HoThAl4 (Immm); r2SCAN meta-GGA; energy of formation -0.48 eV per atom
LaTc4Si2 (Cmmm); PBEsol with the coupling to phonons; Sommerfeld coefficient γ 23.05 mJ/(mol K²)
AsI₃ (P2₁2₁2₁, no. 19); r2SCAN+D4; density 4.60 g/cm³; energy above competing phases 23 meV/atom [observed: AsI3 (hexagonal, R-3): density 4.73 g/cm³ (298 K)]
NaAlGeO₄ (Pnma, no. 62), spin-unpolarized; r2SCAN meta-GGA; calculated least direct gap 3.87 eV
antiperovskite Ce₃AlN (Pm3̄m, no. 221); r2SCAN meta-GGA; volume 23.7 Å³ per atom
RuAgCu₂ (P4/mmm, no. 123); r2SCAN meta-GGA; density of states within about 0.2 eV of the Fermi level 0.520 states/eV per atom; Drude plasma energy (mean over directions) 5.606 eV; Drude plasma energy (in the basal plane) 4.832 eV; Drude plasma energy (along c) 6.899 eV; resistivity times mean free path, ρλ (mean over directions) 10.20 10⁻¹⁶ Ω m²; resistivity times mean free path, ρλ (in the basal plane) 14.36 10⁻¹⁶ Ω m²
RbF (R3m, no. 160); HSE06 hybrid DFT; calculated band gap 7.68 eV [observed: RbF (NaCl structure, Fm-3m): band gap 10.35 eV]
Cu₃PSe₄ (Pmn2₁, no. 31); r2SCAN+rVV10; energy of formation -0.20 eV per atom